Calculated properties

Task: estimate the r2SCAN+rVV10 result for P63/mmc Re(0001) on Fm-3m ZrO2(111) (remark: this method failed a lab check: work of separation).
Answer: work of separation per unit area 1.51 J m⁻²

Q: What does DFT-r2SCAN give for BRh6Zn2 [#225]?
A: The main component Vzz of the EFG tensor at Rh is -4.32 ×10²¹ V/m², the ηQ(Rh) is 0.00, the main component Vzz of the EFG tensor at Zn is 0.00 ×10²¹ V/m² and the main component Vzz of the EFG tensor at B is 0.00 ×10²¹ V/m².

Q: What does r2SCAN+rVV10 give for SrBr2·2H2O [#12]?
A: The hull distance is 53 meV per atom, the atomization energy per atom is 3.72 eV per atom and the density is 2.88 g cm⁻³.

Task: estimate the r2SCAN+rVV10 result for BaMgS2 [#62].
Answer: B0 54 GPa